Task: estimate the PET-OMat-S (machine-learned potential) result for Lu2Mo2C3 (C2/m).
Answer: volume of the unit cell (14 atoms) 198.7 Å³